MnCoGe (P63/mmc)
functional: PBEsol
magnetic moment: 2.83 μB per formula unit

NaCrSi$_2$O$_6$ pyroxene
functional: BLYP
remark: in its own antiferromagnetic order
net moment: 0.00 μB/formula unit

CsTbS2 (P63/mmc)
functional: LDA
remark: other calculations of this phase find no net moment
net moment per formula unit: 6.13 μB

KBaCo4P4 (Cmmm)
functional: r2SCAN
remark: the magnetic order is undecided
total magnetic moment per formula unit: 1.40 μB

tetragonal LiTb$_2$Pd$_5$ (I4/mmm)
functional: r2SCAN
remark: 4f moments left out
total magnetic moment per formula unit: 0.00 μB

orthorhombic Ti$_3$PtN (Cmcm)
functional: r2SCAN
total spin moment: 0.00 μB per formula unit

Lu2IrCo (P4/mmm)
functional: MS-PBEl
remark: another spin order may be lower
total magnetic moment per formula unit: 0.67 μB

orthorhombic NiTiMoO$_6$ (Pbcn)
functional: r2SCAN
total magnetic moment per formula unit: 0.00 μB

tetragonal Lu$_2$Cu$_2$In (P4/mbm)
functional: r2SCAN
net magnetic moment per f.u.: 0.00 μ_B

orthorhombic Fe$_5$Co$_4$Si$_3$ (Imm2)
functional: PBEsol
remark: another spin order may be lower
net moment: 15.42 μB/formula unit

Zr3Fe (C2/m)
functional: r2SCAN
net moment per formula unit: 0.00 μB

L21 MnCu$_2$Sb
functional: TM
remark: another spin order may be lower
total spin moment: 3.85 μB/formula unit